Computed values

Formula & Space group & Theory & Result \\
\hline
Ag4Se3Tl & P4/mmm & r2SCAN+rVV10 & conventional cell volume (Z = 1) 184.0 Å³; volume per atom 23.00 Å³ \\
As3WY & P2_1/m & r²SCAN & volume of the unit cell (10 atoms) 301.4 Å³; volume per atom 30.14 Å³ \\
AlBaGeH & P3m1 & GGA-PBEsol & volume of the conventional unit cell 82.57 Å³; number of formula units Z 1; volume per atom 20.64 Å³ \\
NbPtZn & P-6m2 & vdW-DF3-opt1 & unit cell volume (3 atoms) 45.59 Å³ \\
AlB2Fe2 & Cmmm & SevenNet-l3i5 (machine-learned potential) & cell volume (10 atoms) 92.39 Å³ \\
FeK4Te3 & C2/m & r²SCAN & unit cell volume 1385 Å³; number of formula units Z 4; volume per atom 43.28 Å³ \\
MoPtRuTa & Ama2 & GGA-PBEsol & unit cell volume (Z = 4) 245.6 Å³; volume per atom 15.35 Å³ \\
B27 CuY & - & r²SCAN & cell volume 172.0 Å³; number of atoms in the cell 8 \\